Task: estimate the DFT-HSE06 result for AsISe2Sr4 [P2/m, monoclinic].
Answer: calculated least direct gap 1.22 eV, calculated band gap with spin-orbit coupling 1.19 eV and calculated least direct gap with spin-orbit coupling 1.19 eV